Calculated properties

compound & symmetry & system & method & remark & result \\
\hline
Na$_6$UMo$_4$O$_{18}$ & P$\bar{1}$ & - & DFT (r2SCAN) & - & mean Bader basin volume (Na) 9.0 Å³; mean Bader basin volume (U) 14.2 Å³; mean Bader basin volume (Mo) 11.0 Å³; mean Bader basin volume (O) 17.7 Å³ \\
Nb3Cr3N & Fd-3m & - & DFT (r2SCAN) & - & volume 13.4 Å³/atom \\
Ho$_2$Fe$_2$O$_7$ & Fd$\bar{3}$m & - & r²SCAN+U & - & electrons per atom (filled shells, Ho 5d) 1.1; band centre from the Fermi level (filled shells, Ho 5d) -3.53 eV; electrons per atom (filled shells, Fe 3d) 5.6; band centre from the Fermi level (filled shells, Fe 3d) -6.19 eV; electrons per atom (filled shells, O 2p) 4.9; band centre from the Fermi level (filled shells, O 2p) -3.01 eV \\
Sr4ZrTi3O12 & P4/mmm & - & DFT (r2SCAN) & - & r2SCAN gap without the coupling 2.23 eV \\
Sr$_2$CaPd$_4$Sn$_3$ & P$\bar{4}$m2 & - & DFT (r2SCAN) & - & nearest neighbours (Pd–Sn) 2.64 Å; nearest neighbours (Ca–Pd) 2.82 Å; nearest neighbours (Sr–Pd) 3.46 Å \\
Hf$_3$Ni$_2$Zn$_9$ & Immm & - & DFT (r2SCAN) & - & colour CIELAB (L*) 77; colour CIELAB (a*) 4; colour CIELAB (b*) 4; colour CIELAB (C*) 6 \\
epsilon-vanadium oxyphosphate & Cc & calculated at 300 K & DFT (r2SCAN) & - & median speed (heat carriers along the best direction) 3.2 km/s; median lifetime (heat carriers along the best direction) 7.7 ps \\
amorphous Si89Al6B5 oxynitride with 74% N & - & - & r²SCAN+rVV10 & a learned potential made the glass & density 2.905 g/cm³; Young's modulus 209.050 GPa; mean coordination of the cations 3.992; mean bond length 1.716 Å; formation energy -1.504 eV/atom \\
AmTiSi$_3$O$_9$ & P$\bar{6}$c2 & - & r²SCAN+U & - & electrons per atom (filled shells, Am 6d) 0.7; band centre from the Fermi level (filled shells, Am 6d) -6.19 eV; electrons per atom (filled shells, Am 5f) 6.8; band centre from the Fermi level (filled shells, Am 5f) -0.29 eV; electrons per atom (filled shells, Ti 3d) 1.9; band centre from the Fermi level (filled shells, Ti 3d) -6.46 eV \\
Al$_3$Cu$_3$SeS$_5$ & P31m & lattice parameters set to Sc$_3$Cu$_3$SeS$_5$ values & HISS & - & calculated band gap 2.45 eV \\
CdZn$_3$O$_4$ & P3m1 & - & DFT (r2SCAN) & - & elastic constant (C11) 175 GPa; elastic constant (C12) 108 GPa; elastic constant (C13) 106 GPa; elastic constant (C33) 220 GPa; elastic constant (C44) 23.0 GPa; elastic constant (C14) -1.4 GPa \\
interface between PdAs$_2$ and 6H-SiC(000$\bar{1}$) & - & - & DFT (r2SCAN) & - & interface energy 1.58 J/m² \\
NaZnVF6 & P-31c & - & r²SCAN+U & - & mean Bader basin volume (Na) 8.3 Å³; mean Bader basin volume (Zn) 8.7 Å³; mean Bader basin volume (V) 7.7 Å³; mean Bader basin volume (F) 15.0 Å³ \\
Ir$_2$PdAl$_3$ & P4/mmm & - & DFT-PBEsol & - & lowest optical phonon at the zone centre (negative if imaginary) 82.65 cm⁻¹; resistivity from phonons at 300 K (in the basal plane) 7.486 μΩ cm; resistivity from phonons at 300 K (along c) 5.479 μΩ cm; electron-phonon coupling constant λ 0.234; electrons' mean free path at 300 K 35.46 nm \\
Ca2LaIrO6 & P21/c & - & DFT (r2SCAN) & - & elastic constant (C11) 197 GPa; elastic constant (C12) 119 GPa; elastic constant (C13) 85.3 GPa; elastic constant (C22) 216 GPa; elastic constant (C23) 67.8 GPa; elastic constant (C33) 203 GPa \\
O6PtSbSr2 & C2/m & T = 600 K & DFT (r2SCAN) & - & cubic forces at classical thermal displacements percent of harmonic 22; four phonon percent of heat carrying phonons scattering 20; tunnelling percent of conductivity 14 \\